DFT results

Within OFR2, tetragonal TiTaO₄ [I4₁md] (remark: other calculations of this phase find no net moment) is found to have a magnetic moment per formula unit of 1.00 μB.

Within r²SCAN+rVV10, triclinic MgAuScSiS₄ [P1] is found to have a total magnetic moment per formula unit of 0.00 μB.

Within HSE06, hexagonal CrS [P6₃/mmc] (remark: not the ground state) is found to have a total spin moment per formula unit of 4.0 μB.

Within r²SCAN, orthorhombic Sc₂Mo [Cmcm] is found to have a magnetic moment of 0.00 μB per formula unit.

tetragonal Mn₄Fe₅Co [P4mm] was studied in r²SCAN, where its total spin moment per formula unit equals 0.00 μB.

Within r²SCAN, tetragonal LuOsSi₃ [I4mm] is found to have a total spin moment of 0.00 μB/formula unit.

hexagonal HfPdGe [P6̄2m] was studied in r²SCAN, where its net moment per formula unit equals 0.00 μB.

monoclinic RbY₃Zr₂O₉ [P2₁/m] was studied in PBEsol, where its magnetic moment equals 0.00 μB per formula unit.

CrN6H18I7 [C2/m] was studied in r²SCAN+U+rVV10, where its total spin moment per formula unit equals 3.00 μB.

Within r²SCAN+U, rhombohedral KCr(CO₃)₂ [R3̄] is found to have a total spin moment of 3.0 μB per formula unit.

Within r²SCAN, Fe15Pt40In [P1] is found to have a total magnetic moment of 63.79 μB per formula unit.

Mn3SiC [Cmcm] was studied in r²SCAN, where its total magnetic moment equals 7.37 μB per formula unit.

Bi2Ge2TeSe4 [P-3m1] was studied in HSE06+D3, where its total spin moment per formula unit equals 0.00 μB.

triclinic Na₃AuP₂ [P1̄] was studied in PBE, where its total spin moment per formula unit equals 0.00 μB.

Within PBEsol, orthorhombic Cs₂MnSe₂ [Ibam] (remark: other calculations of this phase find no net moment) is found to have a total magnetic moment of 5.0 μB per formula unit.

trigonal RbGaMo₂O₈ [P3̄m1] was studied in r²SCAN, where its magnetic moment equals 0.00 μB/formula unit.